Computed values

Crystal; Space group; Functional; Result
Ni2RhTe3; P2_1/m; r²SCAN+rVV10; "Te 5p PDOS per atom integrated over occupied states 4.2; band center ε_5p − EF of occupied Te states -3.86 eV"
KCaSnCl5; C2/c; r²SCAN+rVV10; "K 3p PDOS per atom integrated over occupied states 6.0; occupied K 3p band center relative to the valence band maximum -12.44 eV; Sn 5s PDOS per atom integrated over occupied states 1.9; occupied Sn 5s band center relative to the valence band maximum -4.44 eV; Sn 5p PDOS per atom integrated over occupied states 1.4; Cl 3p PDOS per atom integrated over occupied states 5.6"
UPdGa; P-62m; r2SCAN meta-GGA; "U 6d PDOS per atom integrated over occupied states 2.6; band center ε_6d − EF of occupied U states -2.75 eV; U 5f PDOS per atom integrated over occupied states 3.0; band center ε_5f − EF of occupied U states -0.61 eV; Pd 4d PDOS per atom integrated over occupied states 9.0; band center ε_4d − EF of occupied Pd states -4.04 eV"
CsCaCrF6; Imma; r²SCAN+U; "Cs 5p PDOS per atom integrated over occupied states 6.0; occupied Cs 5p band center relative to the valence band maximum -6.36 eV; Cr 3d PDOS per atom integrated over occupied states 3.8; occupied Cr 3d band center relative to the valence band maximum -2.08 eV; F 2p PDOS per atom integrated over occupied states 5.7; occupied F 2p band center relative to the valence band maximum -3.28 eV"
Zr2Sb; P-62m; r2SCAN meta-GGA; "Zr 4d PDOS per atom integrated over occupied states 3.2; band center ε_4d − EF of occupied Zr states -2.09 eV; Sb 5s PDOS per atom integrated over occupied states 1.4; band center ε_5s − EF of occupied Sb states -10.65 eV; Sb 5p PDOS per atom integrated over occupied states 3.6; band center ε_5p − EF of occupied Sb states -4.07 eV"
Sc2Ru5AlSi2; P4/mbm; r2SCAN meta-GGA; "Sc 3d PDOS per atom integrated over occupied states 1.7; band center ε_3d − EF of occupied Sc states -2.05 eV; Ru 4d PDOS per atom integrated over occupied states 7.6; band center ε_4d − EF of occupied Ru states -2.28 eV; Al 3p PDOS per atom integrated over occupied states 2.1; band center ε_3p − EF of occupied Al states -2.92 eV"
Ni9Zn2Ge; P4/mmm; r2SCAN meta-GGA; "Ge 4p PDOS per atom integrated over occupied states 3.1; band center ε_4p − EF of occupied Ge states -4.97 eV"
Rb3K2ReO6; C2/m; r2SCAN meta-GGA; "O 2p PDOS per atom integrated over occupied states 5.0; occupied O 2p band center relative to the valence band maximum -1.57 eV"
Cu8Zn2Al; C2/m; r2SCAN meta-GGA; "Cu 3d PDOS per atom integrated over occupied states 9.8; band center ε_3d − EF of occupied Cu states -3.32 eV; Zn 3d PDOS per atom integrated over occupied states 10; band center ε_3d − EF of occupied Zn states -7.75 eV; Al 3p PDOS per atom integrated over occupied states 2.9; band center ε_3p − EF of occupied Al states -4.15 eV"
RbBeP; Pnma; r²SCAN+rVV10; "Rb 4p PDOS per atom integrated over occupied states 6.0; occupied Rb 4p band center relative to the valence band maximum -11.50 eV; P 3p PDOS per atom integrated over occupied states 4.1; occupied P 3p band center relative to the valence band maximum -1.74 eV"
Pt2RhAl; Fmmm; r2SCAN meta-GGA; "Pt 5d PDOS per atom integrated over occupied states 8.9; band center ε_5d − EF of occupied Pt states -3.59 eV; Rh 4d PDOS per atom integrated over occupied states 8.3; band center ε_4d − EF of occupied Rh states -2.58 eV; Al 3p PDOS per atom integrated over occupied states 2.1; band center ε_3p − EF of occupied Al states -4.51 eV"
Sc5SnS4; I4/m; r2SCAN meta-GGA; "Sc 3d PDOS per atom integrated over occupied states 1.9; band center ε_3d − EF of occupied Sc states -3.31 eV; Sn 5s PDOS per atom integrated over occupied states 1.4; band center ε_5s − EF of occupied Sn states -8.10 eV; Sn 5p PDOS per atom integrated over occupied states 3.4; band center ε_5p − EF of occupied Sn states -2.30 eV"
C3H14Cl5N; Cc; r²SCAN+rVV10; "C 2p PDOS per atom integrated over occupied states 3.2; occupied C 2p band center relative to the valence band maximum -3.65 eV; H 1s PDOS per atom integrated over occupied states 0.7; occupied H 1s band center relative to the valence band maximum -4.74 eV; N 2p PDOS per atom integrated over occupied states 3.8; occupied N 2p band center relative to the valence band maximum -7.05 eV"
N2TeSe2; C2/m; r²SCAN+rVV10; "Se 4p PDOS per atom integrated over occupied states 4.3; occupied Se 4p band center relative to the valence band maximum -2.26 eV"
Na2TbYSe4; P2/m; r²SCAN+rVV10; "Tb 5d PDOS per atom integrated over occupied states 1.8; Y 4d PDOS per atom integrated over occupied states 1.8; Se 4p PDOS per atom integrated over occupied states 4.9; occupied Se 4p band center relative to the valence band maximum -1.67 eV"
La3Pd4; R-3; r2SCAN meta-GGA; "La 5d PDOS per atom integrated over occupied states 2.0; band center ε_5d − EF of occupied La states -2.46 eV; La 4f PDOS per atom integrated over occupied states 0.2; band center ε_4f − EF of occupied La states -2.48 eV; Pd 4d PDOS per atom integrated over occupied states 9.2; band center ε_4d − EF of occupied Pd states -3.26 eV"
Tl3PaPu2S6; C2/m; r²SCAN+rVV10; "Pu 6d PDOS per atom integrated over occupied states 1.9; Pu 5f PDOS per atom integrated over occupied states 5.5; band center ε_5f − EF of occupied Pu states -0.90 eV; S 3p PDOS per atom integrated over occupied states 4.5; band center ε_3p − EF of occupied S states -3.93 eV"
Ba2PdGa7; P-4m2; r2SCAN meta-GGA; "Ba 5p PDOS per atom integrated over occupied states 5.9; band center ε_5p − EF of occupied Ba states -13.54 eV; Pd 4d PDOS per atom integrated over occupied states 9.4; band center ε_4d − EF of occupied Pd states -3.01 eV; Ga 4s PDOS per atom integrated over occupied states 1.1; band center ε_4s − EF of occupied Ga states -6.36 eV"
C14H18Br2N2; P1; r²SCAN+rVV10; "C 2p PDOS per atom integrated over occupied states 2.9; occupied C 2p band center relative to the valence band maximum -5.14 eV; H 1s PDOS per atom integrated over occupied states 0.7; occupied H 1s band center relative to the valence band maximum -5.75 eV; N 2p PDOS per atom integrated over occupied states 3.2; occupied N 2p band center relative to the valence band maximum -6.94 eV"
Pd3AuSb6Te2; R-3; r2SCAN meta-GGA; "Pd 4d PDOS per atom integrated over occupied states 9.2; band center ε_4d − EF of occupied Pd states -3.82 eV; Au 5d PDOS per atom integrated over occupied states 9.5; band center ε_5d − EF of occupied Au states -5.45 eV; Sb 5s PDOS per atom integrated over occupied states 1.8; band center ε_5s − EF of occupied Sb states -9.34 eV"
SmCu2Sn2; P4/nmm; r2SCAN meta-GGA; "Sn 5p PDOS per atom integrated over occupied states 3.1; band center ε_5p − EF of occupied Sn states -3.17 eV"
LiPt2Al; I4/mmm; r2SCAN meta-GGA; "Pt 5d PDOS per atom integrated over occupied states 9.1; band center ε_5d − EF of occupied Pt states -3.74 eV; Al 3p PDOS per atom integrated over occupied states 2.3; band center ε_3p − EF of occupied Al states -4.34 eV"
Co2NiPd6; C2/m; r2SCAN meta-GGA; "Co 3d PDOS per atom integrated over occupied states 7.5; band center ε_3d − EF of occupied Co states -2.98 eV; Ni 3d PDOS per atom integrated over occupied states 8.7; band center ε_3d − EF of occupied Ni states -2.16 eV; Pd 4d PDOS per atom integrated over occupied states 9.3; band center ε_4d − EF of occupied Pd states -2.96 eV"
MgRuIn2; Cmcm; r2SCAN meta-GGA; "Ru 4d PDOS per atom integrated over occupied states 7.7; band center ε_4d − EF of occupied Ru states -1.56 eV; In 5s PDOS per atom integrated over occupied states 1.2; band center ε_5s − EF of occupied In states -5.51 eV; In 5p PDOS per atom integrated over occupied states 2.2; band center ε_5p − EF of occupied In states -3.05 eV"
Ba5Bi5Sb2; C2/m; r²SCAN+rVV10; "Ba 5p PDOS per atom integrated over occupied states 6.0; band center ε_5p − EF of occupied Ba states -14.13 eV; Bi 6s PDOS per atom integrated over occupied states 1.9; band center ε_6s − EF of occupied Bi states -10.64 eV; Bi 6p PDOS per atom integrated over occupied states 4.0; band center ε_6p − EF of occupied Bi states -2.07 eV"
Zr3TaSi2; Fmm2; r2SCAN meta-GGA; "Zr 4d PDOS per atom integrated over occupied states 3.2; band center ε_4d − EF of occupied Zr states -1.89 eV; Ta 5d PDOS per atom integrated over occupied states 4.0; band center ε_5d − EF of occupied Ta states -1.85 eV; Si 3p PDOS per atom integrated over occupied states 3.0; band center ε_3p − EF of occupied Si states -3.37 eV"
Sr4SbAsO; I4mm; r²SCAN+rVV10; "Sb 5s PDOS per atom integrated over occupied states 1.8; occupied Sb 5s band center relative to the valence band maximum -7.96 eV; Sb 5p PDOS per atom integrated over occupied states 5.0; occupied Sb 5p band center relative to the valence band maximum -1.08 eV; As 4s PDOS per atom integrated over occupied states 1.8; occupied As 4s band center relative to the valence band maximum -9.09 eV"
Ba6Au2P; Pnnm; r2SCAN meta-GGA; "Ba 5p PDOS per atom integrated over occupied states 6.0; band center ε_5p − EF of occupied Ba states -14.50 eV; Au 5d PDOS per atom integrated over occupied states 9.9; band center ε_5d − EF of occupied Au states -4.75 eV; P 3p PDOS per atom integrated over occupied states 5.1; band center ε_3p − EF of occupied P states -2.03 eV"
Sc4Ni2Sn5; P2/m; r2SCAN meta-GGA; "Sn 5p PDOS per atom integrated over occupied states 2.8; band center ε_5p − EF of occupied Sn states -3.24 eV"
NdFeGe2; P-1; r2SCAN meta-GGA; "Nd 5d PDOS per atom integrated over occupied states 2.3; band center ε_5d − EF of occupied Nd states -2.57 eV; Fe 3d PDOS per atom integrated over occupied states 6.9; band center ε_3d − EF of occupied Fe states -2.35 eV; Ge 4s PDOS per atom integrated over occupied states 1.4; band center ε_4s − EF of occupied Ge states -9.02 eV"
CsNa2NpO5; Immm; r2SCAN meta-GGA; "O 2p PDOS per atom integrated over occupied states 4.7; occupied O 2p band center relative to the valence band maximum -2.14 eV"
alpha-MoCl3; C2/m; r²SCAN+U+rVV10; "Mo 4d PDOS per atom integrated over occupied states 4.5; occupied Mo 4d band center relative to the valence band maximum -2.61 eV; Cl 3p PDOS per atom integrated over occupied states 5.4; occupied Cl 3p band center relative to the valence band maximum -2.53 eV"